Calculated properties

Within r2SCAN+rVV10, Co3PdSi4 [R3] is found to have a conventional cell volume (hexagonal axes) of 271.2 Å³ and a number of formula units Z of 3.

trigonal ThBeBH [P3m1] was studied in DFT-r2SCAN, where its conventional cell volume equals 49.96 Å³, its number of atoms in the cell equals 4 and its volume per atom equals 12.49 Å³.

Within CHGNet 0.3.0 (machine-learned potential), tetragonal AlTaO₄ [P-42₁m] is found to have a conventional cell volume of 131.6 Å³, a number of formula units Z of 2 and a volume per atom of 10.97 Å³.

Within DFT-PBEsol, tetragonal K₂AlH₅ [P4/mmm] is found to have a conventional cell volume of 119.3 Å³ and a number of formula units Z of 1.

Cd2Hg2ZnS5 [R3m] was studied in r2SCAN+D3(BJ)-ATM+SOC, where its conventional cell volume (hexagonal axes) equals 720.7 Å³ and its number of formula units Z equals 3.

dhcp Pd [P63/mmc] was studied in DFT-PBEsol, where its conventional cell volume equals 58.25 Å³ and its number of atoms in the cell equals 4.

Within DFT-r2SCAN, Ba8Ga2Ge [C2/m] is found to have a conventional cell volume of 949.7 Å³ and a number of formula units Z of 2.

Within rSCAN, Na3As-type Na₃Sb is found to have a conventional cell volume (Z = 2) of 235.4 Å³ and a volume per atom of 29.43 Å³.

Within HSE06+D3, trigonal AsSeBr [P3m1] is found to have a conventional cell volume (Z = 1) of 78.19 Å³.

Within DFT-PBEsol, Cs2AgScCl6 [P-3m1] is found to have a conventional cell volume (Z = 1) of 286.2 Å³.

LiCuGaAlS4 [I-4] was studied in r2SCAN+rVV10, where its conventional cell volume (16 atoms) equals 301.3 Å³.

monoclinic Zr₄Te₅S [C2/m] was studied in DFT-r2SCAN, where its conventional cell volume equals 536.3 Å³ and its number of formula units Z equals 2.

tetragonal TlCuO [I4/mmm] was studied in r2SCAN+U, where its conventional cell volume equals 451.9 Å³ and its number of atoms in the cell equals 24.

Within DFT-PBEsol, orthorhombic Fe₂CoNi [Pmm2] is found to have a conventional cell volume (4 atoms) of 43.69 Å³.

Within DFT-HSE06, orthorhombic AgInSb [Ima2] is found to have a conventional cell volume (Z = 4) of 284.3 Å³.

trigonal Ta₂Ti₃VC₃ [P3m1] was studied in DFT-PBEsol, where its conventional cell volume (Z = 1) equals 114.5 Å³ and its volume per atom equals 12.72 Å³.